{"compound": "Sn2GeSi", "space_group": "P-4m2, tetragonal", "system": "under biaxial strain of +3.6% in the (001) plane", "method": "LAK", "remark": "doubtful: the gap is so narrow that the bands may be crossed or inverted", "calculated E_g^dir [eV]": 0.036}
{"compound": "Na2PtIn", "space_group": "F-43m", "system": "wavelength: 633, thickness: 10", "method": "GGA-PBE", "mean absorption cross section per unit volume of a small sphere in water at wavelengths from 700 to 1350 nm [μm² per μm³]": 4.1, "imaginary part of the interband dielectric function averaged over 800–2500 nm": 27.3}
{"compound": "Ru2CuNi", "space_group": "P3m1", "method": "GGA-PBEsol", "lowest optical-branch frequency at the BZ center (negative for an imaginary mode) [cm⁻¹]": 104.4, "phonon contribution to the basal-plane electrical resistivity at room temperature [micro-ohm cm]": 14.63, "c-axis electron-phonon resistivity at room temperature [micro-ohm cm]": 17.05, "electron-phonon coupling strength λ": 0.369, "average distance an electron travels between collisions at room temperature [nm]": 5.453}
{"compound": "Mn2ZnAl", "space_group": "P4/mmm, tetragonal", "method": "GGA-PBE", "formation energy [eV/atom]": -0.11}
{"compound": "YMn8Fe4", "space_group": "Cm, monoclinic", "method": "r2SCAN meta-GGA", "atomic volume [A^3/atom]": 14.3}
{"compound": "Hf2N2Se", "space_group": "Immm", "method": "r2SCAN meta-GGA", "mass density [g/cm³]": 8.82, "ΔE vs. competing phases [meV/atom]": 34, "atomisation energy per atom [eV/atom]": 6.83}
{"compound": "Na3Ni2OsO6", "space_group": "C2/m", "method": "r2SCAN meta-GGA", "formation energy [eV/atom]": -1.48}
{"compound": "(110)-oriented NbC surface", "space_group": "F-43m, cubic", "system": "8.6 Å thick layer", "measured": "NbC (Fm-3m): work function = 3.8 eV", "method": "GGA-PBE", "work function φ [eV]": 3.95}